Simulation summary

With DFT (r2SCAN), we obtain for IrPd2Zn5 (I4/mmm) a unscreened plasma energy of free electrons of 5.47 eV, a least unscreened plasma energy over polarisations of 5.19 eV, a lowest plasmon of 14.33 eV, a plasmonic quality −ε1/ε2 at 633 nm of 0.67, a sunlight absorbed by an opaque piece of 35 % and a daylight through a 10 nm film of 32 %. With DFT (r2SCAN), we obtain for RuP2O7 (P-1) a rms displacement at 298 K (Ru, a) of 0.058 Å, a rms displacement at 298 K (Ru, b) of 0.061 Å, a rms displacement at 298 K (Ru, c) of 0.062 Å, a rms displacement at 298 K (P, a) of 0.066 Å, a rms displacement at 298 K (P, b) of 0.071 Å and a rms displacement at 298 K (P, c) of 0.071 Å.